r2SCAN+rVV10 predicts that Cs6BaBr8 in R-3, No. 148 has an energy above hull of 52 meV/atom, a cohesive energy of 3.36 eV/atom and a density of 3.91 g/cm³.